Computed values

RuGe2 (I4/mcm) by HSE → cell volume (12 atoms) 183.3 Å³
Pb2HfRuO6 (P4mm) by MACE-MPA-0 (machine-learned potential) → volume of the conventional unit cell (10 atoms) 137.9 Å³
Nb2Sn (Cmmm) by HISS+SOC → unit cell volume (Z = 4) 224.4 Å³, volume per atom 18.70 Å³
TlInSe (P2_1/m) by r²SCAN → conventional cell volume 187.0 Å³, number of atoms in the cell 6